Computed values

tetragonal Ta2V4O15 [P4/n, #85] / r²SCAN / unit cell volume 531.7 Å³ / number of atoms in the cell 42 / volume per atom 12.66 Å³
hexagonal ZnSiN2 [P-6m2, #187] / r2SCAN+rVV10 / volume of the unit cell 45.70 Å³ / number of formula units Z 1